First-principles data

Nb2Pd in P4/nmm was studied in DFT-HSE06, where its lowest optical phonon at the zone centre (negative if imaginary) equals 66.01 cm⁻¹.

Within DFT-r2SCAN, tetragonal InZn3Ba in I4mm is found to have a lowest optical phonon at the zone centre (negative if imaginary) of 40.23 cm⁻¹.

orthorhombic ordered In0.25Al0.75Sb in Amm2 was studied in DFT-PBEsol, where its lowest optical phonon at the zone centre (negative if imaginary) equals 34.51 cm⁻¹, its mean lattice thermal conductivity at 300 K equals 15.91 W/(m K) and its mean lattice thermal conductivity at 300 K with a single isotope of each element equals 16.07 W/(m K).

Within HSEsol, Al3TaO7 in C2221 is found to have a lowest optical phonon at the zone centre (negative if imaginary) of -277.3 cm⁻¹.

tetragonal La2P in I4_1/amd was studied in GAM, where its lowest optical phonon at the zone centre (negative if imaginary) equals 66.47 cm⁻¹.

Within r2SCAN+D3(BJ)-ATM, orthorhombic ordered In0.5Ga0.5BN2 in Amm2 (under uniaxial strain of +3.6% in the [010] direction, other dimensions fixed) is found to have a lowest optical phonon at the zone centre (negative if imaginary) of -259.7 cm⁻¹, a mean electronic relative permittivity of 6.003 and a long-wavelength refractive index (mean over directions) of 2.450.

Within DFT-HSE06, Li5Br4F in R-3m is found to have a lowest optical phonon at the zone centre (negative if imaginary) of -190.4 cm⁻¹.

Within PBEsol+D3(BJ), cubic SrCl2 (-1.6% uniaxial deformation along [110]) is found to have a lowest optical phonon at the zone centre (negative if imaginary) of 150.1 cm⁻¹.

Within DFT-r2SCAN, rhombohedral UTlF6 in R-3 (remark: doubtful) is found to have a lowest optical phonon at the zone centre (negative if imaginary) of 39.41 cm⁻¹.

rhombohedral TlPF6 in R-3m was studied in DFT-r2SCAN, where its lowest optical phonon at the zone centre (negative if imaginary) equals -41.95 cm⁻¹, its mean electronic relative permittivity equals 2.224, its long-wavelength refractive index (mean over directions) equals 1.491 and its birefringence (extraordinary less ordinary index) equals 0.028.

Within PET-MAD-S 1.6 (machine-learned potential), AlIn3P3Sb in Pm (-2.4% uniaxial strain along [100]) is found to have a lowest optical phonon at the zone centre (negative if imaginary) of 49.44 cm⁻¹.